First-principles data

PBEsol run on Cu7Te [Fm-3m] finished: unit-cell volume (Z = 4) = 412.2 Å³
r2SCAN run on O5Pd2Sr3 [Immm] finished: unit cell volume = 293.6 Å³, number of atoms in the cell = 20
PBEsol run on NiRuSi4 [P4/mmm] finished: cell volume = 83.22 Å³, number of formula units Z = 1, volume per atom = 13.87 Å³
AM05 run on CsNaS [P42/mmc] finished: cell volume = 219.1 Å³, number of atoms in the cell = 6, volume per atom = 36.52 Å³
BEEF-vdW run on tetragonal FeTe [P4/nmm] finished: volume of the unit cell = 98.28 Å³, number of atoms in the cell = 4
r2SCAN+U run on Co3F4O2 [P-1] finished: cell volume V = 194.9 Å³, number of formula units Z = 2
PET-OMat-S (machine-learned potential) run on Ag3Cd [P-6m2] finished: unit cell volume (Z = 1) = 74.89 Å³
PBE run on ordered Al0.25Ga0.75Bi [P-43m] finished: unit cell volume (8 atoms) = 268.0 Å³, volume per atom = 33.50 Å³